HSE06 run on hP12-WB2 finished: D(E) averaged from about 0.4 eV below to about 0.4 eV above EF = 0.224 states/eV per atom